Calculations on FeSeS [P2_1/c] (at 600 K) with r2SCAN yield a lattice thermal conductivity (κ_l) along [100] of 11 W m⁻¹ K⁻¹, a lattice thermal conductivity along the b axis of 12 W m⁻¹ K⁻¹ and a c-axis lattice thermal conductivity of 12 W m⁻¹ K⁻¹.
Calculations on LaZn2PN4 [I-42m] (at 300 K) with r2SCAN yield a lattice thermal conductivity (κ_l) along [100] of 9.4 W m⁻¹ K⁻¹, a lattice thermal conductivity along the b axis of 9.4 W m⁻¹ K⁻¹ and a c-axis lattice thermal conductivity of 6.7 W m⁻¹ K⁻¹.
With r²SCAN+U, we obtain for β-CrPO4 [Cmcm] (at 600 K) a lattice thermal conductivity κ_L of 15 W m⁻¹ K⁻¹, an isotopically pure lattice thermal conductivity of 15 W m⁻¹ K⁻¹, a κ_L at 100 nm grain size of 10 W m⁻¹ K⁻¹, a lattice thermal diffusivity of 4.3 mm²/s, an isochoric heat capacity per unit volume of 3.44 MJ/(m³ K) and a heat-capacity-weighted phonon–phonon linewidth in per cent of frequency of 1.6.
With r²SCAN+rVV10, we obtain for KCoUSe3 [Cmcm] (at 300 K) a lattice thermal conductivity κ_L of 2.2 W m⁻¹ K⁻¹, an isotopically pure lattice thermal conductivity of 2.2 W m⁻¹ K⁻¹, a κ_L at 100 nm grain size of 1.6 W m⁻¹ K⁻¹, a lattice thermal diffusivity of 1.4 mm²/s, an isochoric heat capacity per unit volume of 1.53 MJ/(m³ K) and a heat-capacity-weighted phonon–phonon linewidth in per cent of frequency of 2.0.
With r²SCAN+U, we obtain for alpha-Ni2P2O7 [P21/c] (at 600 K) a lattice thermal conductivity (κ_l) along [100] of 3.3 W m⁻¹ K⁻¹, a lattice thermal conductivity along the b axis of 2.7 W m⁻¹ K⁻¹ and a c-axis lattice thermal conductivity of 3.0 W m⁻¹ K⁻¹.
With r2SCAN, we obtain for SmMg2H7 [P4_12_12] (at 300 K) a lattice thermal conductivity (κ_l) along [100] of 2.0 W m⁻¹ K⁻¹, a lattice thermal conductivity along the b axis of 2.0 W m⁻¹ K⁻¹ and a c-axis lattice thermal conductivity of 2.3 W m⁻¹ K⁻¹.
With r²SCAN+rVV10, we obtain for Ga2Te5 (digallium pentatelluride) [Cmc2_1] (at 300 K) a lattice thermal conductivity κ_L of 2.6 W m⁻¹ K⁻¹, an isotopically pure lattice thermal conductivity of 2.6 W m⁻¹ K⁻¹, a κ_L at 100 nm grain size of 1.9 W m⁻¹ K⁻¹, a lattice thermal diffusivity of 2.1 mm²/s, an isochoric heat capacity per unit volume of 1.24 MJ/(m³ K) and a heat-capacity-weighted phonon–phonon linewidth in per cent of frequency of 1.5.
With r2SCAN, we obtain for SmPO4 [P21/c] (at 600 K) a lattice thermal conductivity (κ_l) along [100] of 2.3 W m⁻¹ K⁻¹, a lattice thermal conductivity along the b axis of 1.9 W m⁻¹ K⁻¹ and a c-axis lattice thermal conductivity of 2.1 W m⁻¹ K⁻¹.
Calculations on baddeleyite-type scandium oxyfluoride (at 600 K) with r2SCAN yield a lattice thermal conductivity κ_L of 4.3 W m⁻¹ K⁻¹, an isotopically pure lattice thermal conductivity of 4.3 W m⁻¹ K⁻¹, a κ_L at 100 nm grain size of 3.9 W m⁻¹ K⁻¹, a lattice thermal diffusivity of 1.3 mm²/s, an isochoric heat capacity per unit volume of 3.39 MJ/(m³ K) and a heat-capacity-weighted phonon–phonon linewidth in per cent of frequency of 4.3.
With r²SCAN+rVV10, we obtain for cotunnite-type europium(II) chloride (at 300 K) a lattice thermal conductivity (κ_l) along [100] of 0.90 W m⁻¹ K⁻¹, a lattice thermal conductivity along the b axis of 0.85 W m⁻¹ K⁻¹ and a c-axis lattice thermal conductivity of 0.81 W m⁻¹ K⁻¹.
With r²SCAN+U, we obtain for 6H-perovskite Ba3NiRu2O9 (at 600 K) a lattice thermal conductivity κ_L of 2.0 W m⁻¹ K⁻¹, an isotopically pure lattice thermal conductivity of 2.0 W m⁻¹ K⁻¹, a κ_L at 100 nm grain size of 1.8 W m⁻¹ K⁻¹, a lattice thermal diffusivity of 0.70 mm²/s, an isochoric heat capacity per unit volume of 2.88 MJ/(m³ K) and a heat-capacity-weighted phonon–phonon linewidth in per cent of frequency of 4.2.
Experiment gives CdSe (hexagonal, P63mc) a thermal conductivity of 0.09 W/(cm K). Calculations on CdSe (cadmium selenide) [P6_3/m] (at 300 K) with r²SCAN+rVV10 yield a lattice thermal conductivity κ_L of 0.90 W m⁻¹ K⁻¹, an isotopically pure lattice thermal conductivity of 0.91 W m⁻¹ K⁻¹, a κ_L at 100 nm grain size of 0.71 W m⁻¹ K⁻¹, a lattice thermal diffusivity of 0.79 mm²/s, an isochoric heat capacity per unit volume of 1.15 MJ/(m³ K) and a heat-capacity-weighted phonon–phonon linewidth in per cent of frequency of 4.0.
With r2SCAN, we obtain for Cd3O2S [Cc] (at 300 K) a lattice thermal conductivity κ_L of 3.9 W m⁻¹ K⁻¹, an isotopically pure lattice thermal conductivity of 3.9 W m⁻¹ K⁻¹, a κ_L at 100 nm grain size of 2.7 W m⁻¹ K⁻¹, a lattice thermal diffusivity of 2.0 mm²/s, an isochoric heat capacity per unit volume of 1.94 MJ/(m³ K) and a heat-capacity-weighted phonon–phonon linewidth in per cent of frequency of 1.6.
Calculations on KBaB5O9 [P2_1/c] (at 300 K) with r2SCAN yield a lattice thermal conductivity κ_L of 1.5 W m⁻¹ K⁻¹, an isotopically pure lattice thermal conductivity of 1.6 W m⁻¹ K⁻¹, a κ_L at 100 nm grain size of 1.4 W m⁻¹ K⁻¹, a lattice thermal diffusivity of 0.83 mm²/s, an isochoric heat capacity per unit volume of 1.86 MJ/(m³ K) and a heat-capacity-weighted phonon–phonon linewidth in per cent of frequency of 2.7.
Calculations on Ba3OTe2 [Pnma] (at 600 K) with r²SCAN+rVV10 yield a lattice thermal conductivity κ_L of 0.65 W m⁻¹ K⁻¹, an isotopically pure lattice thermal conductivity of 0.65 W m⁻¹ K⁻¹, a κ_L at 100 nm grain size of 0.58 W m⁻¹ K⁻¹, a lattice thermal diffusivity of 0.57 mm²/s, an isochoric heat capacity per unit volume of 1.13 MJ/(m³ K) and a heat-capacity-weighted phonon–phonon linewidth in per cent of frequency of 5.3.
Calculations on CoSbS (cobalt antimony sulfide) [P2_13] (at 600 K) with r2SCAN yield a lattice thermal conductivity κ_L of 6.8 W m⁻¹ K⁻¹, an isotopically pure lattice thermal conductivity of 6.8 W m⁻¹ K⁻¹, a κ_L at 100 nm grain size of 4.6 W m⁻¹ K⁻¹, a lattice thermal diffusivity of 2.8 mm²/s, an isochoric heat capacity per unit volume of 2.44 MJ/(m³ K) and a heat-capacity-weighted phonon–phonon linewidth in per cent of frequency of 0.91.
With r²SCAN+rVV10, we obtain for NbOBr2 (niobium oxide dibromide) [C2] (at 600 K) a lattice thermal conductivity κ_L of 3.9 W m⁻¹ K⁻¹, an isotopically pure lattice thermal conductivity of 4.0 W m⁻¹ K⁻¹, a κ_L at 100 nm grain size of 3.4 W m⁻¹ K⁻¹, a lattice thermal diffusivity of 2.3 mm²/s, an isochoric heat capacity per unit volume of 1.75 MJ/(m³ K) and a heat-capacity-weighted phonon–phonon linewidth in per cent of frequency of 4.8.
Calculations on CoV2S6 [C2/m] (at 300 K) with r²SCAN+rVV10 (remark: metallic, and in good metals electrons carry most of the heat; the lattice part leaves out scattering by electrons, so may be too high) yield a lattice thermal conductivity κ_L of 19 W m⁻¹ K⁻¹, an isotopically pure lattice thermal conductivity of 19 W m⁻¹ K⁻¹, a κ_L at 100 nm grain size of 10 W m⁻¹ K⁻¹, a lattice thermal diffusivity of 8.9 mm²/s, an isochoric heat capacity per unit volume of 2.09 MJ/(m³ K) and a heat-capacity-weighted phonon–phonon linewidth in per cent of frequency of 0.79.
With r²SCAN+rVV10, we obtain for CrSbSe3 (chromium antimony triselenide) [P2_1/m] (at 300 K) a lattice thermal conductivity κ_L of 5.0 W m⁻¹ K⁻¹, an isotopically pure lattice thermal conductivity of 5.1 W m⁻¹ K⁻¹, a κ_L at 100 nm grain size of 2.9 W m⁻¹ K⁻¹, a lattice thermal diffusivity of 3.1 mm²/s, an isochoric heat capacity per unit volume of 1.63 MJ/(m³ K) and a heat-capacity-weighted phonon–phonon linewidth in per cent of frequency of 1.1.
Calculations on columbite magnesium niobate (at 300 K) with r2SCAN yield a lattice thermal conductivity (κ_l) along [100] of 5.3 W m⁻¹ K⁻¹, a lattice thermal conductivity along the b axis of 5.0 W m⁻¹ K⁻¹ and a c-axis lattice thermal conductivity of 8.2 W m⁻¹ K⁻¹.
With r2SCAN, we obtain for CuPt2S4 [P2/m] (at 300 K) a lattice thermal conductivity κ_L of 10 W m⁻¹ K⁻¹, an isotopically pure lattice thermal conductivity of 10 W m⁻¹ K⁻¹, a κ_L at 100 nm grain size of 4.9 W m⁻¹ K⁻¹, a lattice thermal diffusivity of 5.0 mm²/s, an isochoric heat capacity per unit volume of 2.05 MJ/(m³ K) and a heat-capacity-weighted phonon–phonon linewidth in per cent of frequency of 1.1.
With r2SCAN, we obtain for SrCa2O3 [P-3m1] (at 600 K) a lattice thermal conductivity κ_L of 4.3 W m⁻¹ K⁻¹, an isotopically pure lattice thermal conductivity of 4.3 W m⁻¹ K⁻¹, a κ_L at 100 nm grain size of 3.4 W m⁻¹ K⁻¹, a lattice thermal diffusivity of 1.6 mm²/s, an isochoric heat capacity per unit volume of 2.68 MJ/(m³ K) and a heat-capacity-weighted phonon–phonon linewidth in per cent of frequency of 5.3.
Calculations on ZrCl3 (zirconium trichloride) [C2/m] (at 300 K) with r²SCAN+rVV10 yield a lattice thermal conductivity (κ_l) along [100] of 2.6 W m⁻¹ K⁻¹, a lattice thermal conductivity along the b axis of 3.2 W m⁻¹ K⁻¹ and a c-axis lattice thermal conductivity of 0.83 W m⁻¹ K⁻¹.
Calculations on AuAlTe [C2/m] (at 600 K) with r²SCAN+rVV10 (remark: metallic, and in good metals electrons carry most of the heat; the lattice part leaves out scattering by electrons, so may be too high) yield a lattice thermal conductivity κ_L of 2.1 W m⁻¹ K⁻¹, an isotopically pure lattice thermal conductivity of 2.1 W m⁻¹ K⁻¹, a κ_L at 100 nm grain size of 1.6 W m⁻¹ K⁻¹, a lattice thermal diffusivity of 1.3 mm²/s, an isochoric heat capacity per unit volume of 1.67 MJ/(m³ K) and a heat-capacity-weighted phonon–phonon linewidth in per cent of frequency of 3.2.